Computed values

Crystal, Symmetry, System, Theory, Magnetic moment per atom [μB/atom]
Ni3Pb, Pm-3m, fixed Pt3Pb cell, revTPSS, 0.04
Ni2CoV2O8, Cmce, -, r2SCAN+U, 0.54
cubic BaF2, Fm-3m, -, r2SCAN, 0.00
Mg16Sn8Ge8AsP31, P1, -, r2SCANh, 0.00
rhodium orthovanadate, P2/c, -, r2SCAN, 0.00
NaPbP, P63mc, -, rev-vdW-DF2, 0.00
Tl4NpS4, C2/m, -, r2SCAN+rVV10, 0.33
AcAgSe2, P21/c, -, r2SCAN, 0.00